GaHfTaO6 [Cc]; DFT-PBE; net moment 0.00 μB per formula unit
PdIn2GeTe5 [No. 156]; r2SCAN+rVV10; net moment 0.00 μB per formula unit